DFT results

r2SCAN+rVV10 predicts that the Pt(110)/MgSc$_2$S$_4$(110) interface has a shortest distance across of 2.26 Å and an interface dipole of 0.737 eV.
r2SCAN+rVV10 predicts that the TiSi$_2$(010) (Cmcm)/As$_2$Te$_3$(201) interface has a shortest distance across of 2.59 Å and an interface dipole of -1.05 eV.